DFT results

orthorhombic Nb2C (space group Pnma), (010) slab, 7.7 Å film by DFT-PBEsol => surface energy 3.35 J/m²
tetragonal TaWMo6 (space group P4/mmm), neutral tantalum on the molybdenum site (TaMo) (site 3 of 3), 32-atom cell, from the pure elements by hybrid DFT (HSE06) (remark: doubtful: it includes the strain energy of another functional's geometry) => formation energy -0.27 eV
orthorhombic Ba6Bi3O (space group Cmc21), (110) slab, outermost layer Ba, subsurface Bi and Ba by r²SCAN+rVV10 => outer atoms move out from slab middle (Ba) -0.08 Å
rhombohedral Ba4Zn2Al (space group R-3m) by hybrid DFT (HSE06) => bulk modulus 15 GPa
TaGe (space group F-43m) by MVS => density of states within about 0.2 eV of the Fermi level 0.601 states/eV per atom, mean Fermi velocity 4.799 10⁵ m/s
orthorhombic Na2UO2(P2O7) (space group Pna21) by hybrid DFT (HSE06) => calculated band gap 4.31 eV
monoclinic ScAs3O9 (space group Cc), electrons as charge carriers by r²SCAN+SOC => Seebeck coefficient at 300 K (doping 1e+18 per cm³) -434 μV/K, Seebeck coefficient at 300 K (doping 1e+19 per cm³) -242 μV/K, Seebeck coefficient at 300 K (doping 1e+20 per cm³) -86 μV/K, Seebeck coefficient at 300 K (doping 1e+21 per cm³) -14 μV/K
I23 Bi12GeO20(100) on Pca21 HfO2(100), fit 2 by r²SCAN+rVV10 => work of separation 1.44 J/m², shortest distance across 2.05 Å
Ti2Ni (space group I4/mmm), +1.2% biaxial strain in the (001) plane by rMS-RPBEl => density of states within about 0.2 eV of the Fermi level 0.729 states/eV per atom, mean Fermi velocity 3.631 10⁵ m/s, energy relative to the unstrained cell 1.479 meV/atom, mean in-plane stress, positive in tension 2.011 GPa
tetragonal ZnIn2SnP4 (space group I-42m), substitutional antimony on the tin site (SbSn) by r²SCAN with HSE06 band edges => zero phonon line (hole capture at charge 0) 1.15 eV, relaxation energy (hole capture at charge 0) 0.23 eV, mean phonon energy (hole capture at charge 0) 31 meV, lower bound on the Huang Rhys factor (hole capture at charge 0) 7.6, classical barrier to nonradiative capture (hole capture at charge 0) 0.90 eV, emission peak if radiative (hole capture at charge 0) 0.92 eV
BaBe2(BO3)2 (space group Fddd), electrons by HSE06+SOC => highest power factor over relaxation time (300 K) 6.8 ×10¹⁰ W/(m K² s), highest power factor over relaxation time (600 K) 21 ×10¹⁰ W/(m K² s), highest power factor over relaxation time (900 K) 35 ×10¹⁰ W/(m K² s)
tetragonal LuReN2 (space group I-42d) by DFT (r2SCAN) => density 12.72 g/cm³, energy above competing phases 572 meV/atom, cohesive energy 5.86 eV/atom, states at Fermi level 0.49 per eV per atom
rhombohedral Na2HfWO6 (space group R-3) by DFT-PBEsol (remark: without LO-TO splitting) => highest zone-center phonon frequency 922 cm⁻¹
reznitskyite (CaMgVO4F) by GW (G₀W₀@r²SCAN) => calculated band gap 6.64 eV
orthorhombic Ba8RhPt2Sn (space group Cmmm) by DFT (r2SCAN) => field gradient Vzz (Rh) -3.19 ×10²¹ V/m², field gradient's asymmetry (Rh) 0.68, field gradient Vzz (Sn) 14.6 ×10²¹ V/m², field gradient's asymmetry (Sn) 0.98
hexagonal SrNiPdSi (space group P-6m2) by DFT (r2SCAN) => formation energy -0.59 eV per atom